Calculated properties

With r2SCAN+rVV10, we obtain for a-Ga–Zn–In–Sn–O (26.9 at.% Ga, 7.3 at.% Zn, 3.3 at.% In, 3.3 at.% Sn and 59.2 at.% O) (remark: a learned potential made the glass) a 300 K min. thermal conductivity (Cahill-Pohl) of 0.99 W/(m K), a Cahill-Pohl minimum thermal conductivity at high temperature of 1.1 W/(m K), a v<sub>L</sub> of 5.21 km/s and a shear wave velocity of 2.71 km/s. Calculations on amorphous Ge17Te63Se20 with r2SCAN+rVV10 (remark: a learned potential made the glass; its conductivities tend to be high) yield a 300 K min. thermal conductivity (Cahill-Pohl) of 0.23 W/(m K), a Cahill-Pohl minimum thermal conductivity at high temperature of 0.23 W/(m K), a v<sub>L</sub> of 2.13 km/s and a shear wave velocity of 1.17 km/s. With r2SCAN+rVV10, we obtain for a-Hf–Al–O–N (33.4 at.% Hf, 1.8 at.% Al, 55.8 at.% O and 9.1 at.% N) (remark: a learned potential made the glass) a 300 K min. thermal conductivity (Cahill-Pohl) of 0.94 W/(m K), a Cahill-Pohl minimum thermal conductivity at high temperature of 1.0 W/(m K), a v<sub>L</sub> of 4.92 km/s and a shear wave velocity of 2.54 km/s. Calculations on a-Zr–Hf–Al–O (12.6 at.% Zr, 12.3 at.% Hf, 10.2 at.% Al and 65 at.% O) with r2SCAN+rVV10 (remark: a learned potential made the glass) yield a 300 K min. thermal conductivity (Cahill-Pohl) of 1.1 W/(m K), a Cahill-Pohl minimum thermal conductivity at high temperature of 1.2 W/(m K), a v<sub>L</sub> of 5.62 km/s and a shear wave velocity of 2.93 km/s. With r2SCAN+rVV10, we obtain for a-SiC<sub>3.545</sub> (2.014 g/cc) (remark: a learned potential made the glass) a 300 K min. thermal conductivity (Cahill-Pohl) of 1.5 W/(m K), a Cahill-Pohl minimum thermal conductivity at high temperature of 2.1 W/(m K), a v<sub>L</sub> of 9.65 km/s and a shear wave velocity of 5.65 km/s.